Computed values

According to r²SCAN, rhodium vanadium oxide (RhVO4) (Cmm2, orthorhombic) has a cell volume V of 362.5 Å³ and a number of atoms in the cell of 36.
According to mBEEF, alpha-CdUO4 has a cell volume V (hexagonal axes) of 227.8 Å³, a number of atoms in the cell of 18 and a volume per atom of 12.65 Å³.
At the r²SCAN level, manganese boride (Mn3B) (Cmcm, orthorhombic) shows a cell volume V of 172.2 Å³, a number of atoms in the cell of 16 and a volume per atom of 10.76 Å³.
According to SCAN, WVSiC3 (P3m1, trigonal) has a cell volume V (Z = 1) of 68.49 Å³.
At the GGA-PBEsol level, calcium magnesium carbide (Ca3MgC6) (Pm, monoclinic) shows a cell volume V of 154.5 Å³, a number of formula units Z of 1 and a volume per atom of 15.45 Å³.
At the MS-B86bl level, the Cr-Mn-Pd compound CrMn2Pd (Fm-3m, cubic) shows a cell volume V (Z = 4) of 250.0 Å³.
According to GGA-PBE, cobalt platinum nickel silicide (Co2PtNiSi4) (Pm, monoclinic) has a cell volume V of 102.9 Å³ and a number of atoms in the cell of 8.
At the r²SCAN level, sodium cadmium plutonium oxide (NaCd2PuO6) (R3, rhombohedral) shows a cell volume V (hexagonal axes, 30 atoms) of 412.8 Å³.
At the r²SCAN+U+rVV10 level, NiRe2O8·4H2O (P-1, triclinic) shows a cell volume V (Z = 1) of 248.4 Å³ and a volume per atom of 10.80 Å³.
At the GGA-PBEsol level, Sb2GaP2As (Imm2) shows a cell volume V of 250.3 Å³ and a number of formula units Z of 2.
According to GGA-PBEsol, ZnAl2O4 spinel (Fd-3m) has a cell volume V (Z = 8) of 531.0 Å³.
According to WC, GaIn2As2Sb (P3m1, trigonal) has a cell volume V (6 atoms) of 173.2 Å³.
According to r²SCAN, cesium lead oxide (Cs3Pb4O6) (R3, rhombohedral) has a cell volume V (hexagonal axes) of 1168 Å³ and a number of atoms in the cell of 39.
At the GGA-PBEsol level, the Mg-Y-Tl compound Mg2Y3Tl (P-3m1, trigonal) shows a cell volume V of 157.0 Å³, a number of formula units Z of 1 and a volume per atom of 26.17 Å³.
According to GGA-PBEsol, strontium lead hafnium oxide (Sr2PbHfO6) (Fm-3m, cubic) has a cell volume V of 574.2 Å³ and a number of atoms in the cell of 40.
At the BEEF-vdW level, Sb (C2/m, monoclinic) shows a cell volume V of 134.8 Å³, a number of atoms in the cell of 4 and a volume per atom of 33.70 Å³.